Computed values

## Pd2Pt9Au (P4/mmm, no. 123)
DFT-r2SCAN results
⟨V_Bader⟩(Pd): 13.5 Å^3
⟨V_Bader⟩(Pt): 15.8 Å^3
⟨V_Bader⟩(Au): 15.4 Å^3

## Nb12Sn3Sb (Pmmm, no. 47)
DFT-r2SCAN results
⟨V_Bader⟩(Nb): 17.3 Å^3
⟨V_Bader⟩(Sn): 22.3 Å^3
⟨V_Bader⟩(Sb): 23.3 Å^3

## LaPtAuSi2 (P4/nmm)
DFT-r2SCAN results
⟨V_Bader⟩(La): 20.5 Å^3
⟨V_Bader⟩(Pt): 24.4 Å^3
⟨V_Bader⟩(Au): 22.1 Å^3
⟨V_Bader⟩(Si): 13.7 Å^3

## Ni2CuZn8 (C2/m)
DFT-r2SCAN results
⟨V_Bader⟩(Ni): 12.7 Å^3
⟨V_Bader⟩(Cu): 13.4 Å^3
⟨V_Bader⟩(Zn): 12.7 Å^3

## Ti2NiIrCu2Al2 (P-4m2)
DFT-r2SCAN results
⟨V_Bader⟩(Ti): 9.5 Å^3
⟨V_Bader⟩(Ni): 18.4 Å^3
⟨V_Bader⟩(Ir): 25.8 Å^3
⟨V_Bader⟩(Cu): 14.9 Å^3
⟨V_Bader⟩(Al): 7.2 Å^3

## MgNi6Ga5 (Cmmm, no. 65)
DFT-r2SCAN results
⟨V_Bader⟩(Mg): 4.9 Å^3
⟨V_Bader⟩(Ni): 13.1 Å^3
⟨V_Bader⟩(Ga): 12.5 Å^3

## CoIr2Ga3 (P4/mmm, no. 123)
DFT-r2SCAN results
⟨V_Bader⟩(Co): 12.0 Å^3
⟨V_Bader⟩(Ir): 18.0 Å^3
⟨V_Bader⟩(Ga): 10.4 Å^3

## Sc2NiAl4Si2 (I4/mmm, no. 139)
DFT-r2SCAN results
⟨V_Bader⟩(Sc): 12.0 Å^3
⟨V_Bader⟩(Ni): 30.5 Å^3
⟨V_Bader⟩(Al): 8.1 Å^3
⟨V_Bader⟩(Si): 30.6 Å^3